DFT results

phonons alone in PBEsol, at 300 K run on tetragonal RhY₂H₂ [#139] finished: mean free path of electrons at 300 K = 14.8 nm